Computed values

BaAgNiAl5 in Imm2, #44 | BEEF-vdW | unit cell volume (Z = 2): 316.3 Å³
HgCd4Te5 in R3m, #160 | r²SCAN+rVV10 | cell volume (hexagonal axes): 1042 Å³ | number of formula units Z: 3
Ni5Fe6SiO16 in P2/m, #10 | r2SCAN meta-GGA | volume of the conventional unit cell (28 atoms): 278.9 Å³
BiCuO2 in C2/c | r²SCAN+U+rVV10 | cell volume: 262.9 Å³ | number of atoms in the cell: 16
Rb3(CO3)F in R-3c, #167 | r²SCAN+rVV10 | cell volume V (hexagonal axes, Z = 6): 871.7 Å³
ScYN2 in P4/nmm, #129 | DFT-LDA | cell volume: 99.65 Å³ | number of formula units Z: 2
SnHfO4 in Pmn2_1, #31 | MACE-MPA-0 (machine-learned potential) | volume of the unit cell (12 atoms): 151.8 Å³
SrCaInN in Cmcm, #63 | r²SCAN+SOC | unit cell volume (16 atoms): 390.0 Å³
K2TaNbO6 in Imm2 | r²SCAN+D3(BJ) | unit-cell volume: 254.4 Å³ | number of formula units Z: 2 | volume per atom: 12.72 Å³
LaTi3Bi4 in Fmmm, #69 | r²SCAN+rVV10 | volume of the conventional unit cell: 1555 Å³ | number of formula units Z: 8
Be2AlPN4 in I-42m, #121 | HSE06 hybrid DFT | conventional cell volume (Z = 2): 133.0 Å³
Rb2PoBr6 in Fm-3m, #225 | DFT (PBEsol) | unit cell volume: 1267 Å³ | number of atoms in the cell: 36